Calculated properties

We ran r²SCAN on monoclinic AlInMg$_2$F$_8$ (C2/m, no. 12) and found that its unit cell volume is 326.9 Å³ and its number of formula units Z is 2.
We ran SevenNet-l3i5 (machine-learned potential) on rhombohedral AlLu$_3$O$_6$ (R$\bar{3}$, no. 148) and found that its unit cell volume (hexagonal axes, 60 atoms) is 748.7 Å³.
When rhombohedral InNa$_3$I$_6$ (R$\bar{3}$, no. 148) is calculated with r²SCAN, the unit cell volume (hexagonal axes, Z = 3) is 1143 Å³ and the volume per atom is 38.08 Å³.
When trigonal ZnCdSSe (P3m1, no. 156) is calculated with Stillinger-Weber (force field), the unit cell volume is 95.30 Å³, the number of formula units Z is 1 and the volume per atom is 23.83 Å³.
We ran r²SCAN on NaLiZnSe2 (P3m1) and found that its unit cell volume is 104.3 Å³ and its number of atoms in the cell is 5.
When Ag2SiO3 (Pmmn) is calculated with r²SCAN, the unit cell volume is 153.7 Å³, the number of atoms in the cell is 12 and the volume per atom is 12.81 Å³.
We ran HSEsol on cubic MnCrNb$_2$ (Fm$\bar{3}$m, no. 225) and found that its unit cell volume (16 atoms) is 223.0 Å³.
When monoclinic In$_2$NiCa$_2$ (C2/m, no. 12) is calculated with r²SCAN, the unit cell volume is 502.2 Å³, the number of formula units Z is 4 and the volume per atom is 25.11 Å³.